First-principles data

| compound | symmetry | system | functional | percentage ratio of third-order to harmonic forces under classical thermal sampling | four-phonon scattering as a percentage of all scattering of heat-carrying phonons | tunnelling contribution as a percentage of thermal conductivity |
|---|---|---|---|---|---|---|
| Na5AmO6 | C2/m | 300 K | DFT-r2SCAN | 17 | 21 | 12 |
| KSb(PO4)2 | R-3 | 300 K | DFT-r2SCAN | 14 | 24 | 13 |
| KNd2CuS4 | Cmcm | 600 K | DFT-r2SCAN | 30 | 23 | 21 |
| Cs2ReCl6 | Fm-3m | 300 K | r²SCAN+rVV10 | 22 | 15 | 9 |
| GaMoO3 | C2/c | at 600 K | r²SCAN+U | 23 | 18 | 9 |
| ScAl(BO3)2 | R-3 | 600 K | DFT-r2SCAN | 17 | 7 | 7 |
| Lu2Se3 | Fddd | 300 K | r²SCAN+rVV10 | 17 | 4 | 5 |
| CdBe4Te5 | I-4m2 | 300 K | r²SCAN+rVV10 | 18 | 10 | 1 |
| C40 TiSi2 | P6_222 | 300 K | DFT-r2SCAN | 16 | 13 | 1 |
| Mg6HfS8 | Fm-3m | 300 K | DFT-r2SCAN | 18 | 9 | 16 |
| Mg2MnWO6 | R3 | 300 K | r²SCAN+U | 16 | 5 | 5 |
| VO2(M1) | P2_1/c | 300 K | r²SCAN+U | 15 | 11 | 19 |
| Mn2CoGe | Imm2 | 300 K | DFT-r2SCAN | 16 | 6 | 4 |
| LiSr3OsO6 | R-3c | 300 K | DFT-r2SCAN | 17 | 12 | 14 |
| LiSr2Fe2N3 | C2/c | 300 K | DFT-r2SCAN | 19 | 5 | 4 |
| TiAuAl | F-43m | 600 K | DFT-r2SCAN | 21 | 7 | 1 |